Pr2O2(CN2) (P-3m1, No. 164) by r2SCAN meta-GGA => mean phonon frequency (Pr) 148 cm-1, mean phonon frequency (C) 844 cm-1, mean phonon frequency (O) 405 cm-1, mean phonon frequency (N) 541 cm-1
Ni(O2)F (C2221, No. 20) by r2SCAN+U => mean phonon frequency (Ni) 213 cm-1, mean phonon frequency (O) 464 cm-1, mean phonon frequency (F) 339 cm-1
CrSnIrO6 (chromium tin iridium oxide) (P42nm, No. 102) by r2SCAN+U => mean phonon frequency 409 cm-1, Debye temperature of the mean phonon frequency 785 K, widest phonon gap 86 cm-1, zero point energy 76.1 meV/atom, isochoric specific heat at 298 K 0.350 J/(g K)
Rb2LiVCl6 (rubidium lithium vanadium chloride) (C2/m, No. 12) by r2SCAN+U => mean phonon frequency (Rb) 57 cm-1, mean phonon frequency (Li) 236 cm-1, mean phonon frequency (V) 233 cm-1, mean phonon frequency (Cl) 153 cm-1